Fr2Nd2MgCdPo6 in P3m1 | HSE (remark: 4f levels left out) | calculated Eg (direct) 1.14 eV
NbTi2MgLiC2O3 in R3m, spin-orbit: if heavy | phonons alone in r²SCAN, at 300 K | phonon-limited electrical resistivity at 300 K (r2SCAN, including any spin-orbit correction) 40.21 μΩ·cm | electronic mean free path ℓ at T = 300 K from r²SCAN, with any spin–orbit coupling correction included 5.6 nm
orthorhombic TiGe2(111) on a cubic HfO2(110) substrate | r²SCAN+rVV10 (remark: this method failed a lab check: work of separation) | work of separation per unit area 0.78 J/m^2
VCo3Si5 in I-4m2, neutral O interstitial, 36-atom cell | r²SCAN | electronic density of states near the Fermi level (within about 0.4 eV) 0.302 states/eV per atom